DFT results

LuPd2Au2 in C2/m by r2SCAN -> cell volume (10 atoms) 175.5 Å³
half-Heusler NbCoSn by LDA -> volume of the unit cell 199.7 Å³, number of formula units Z 4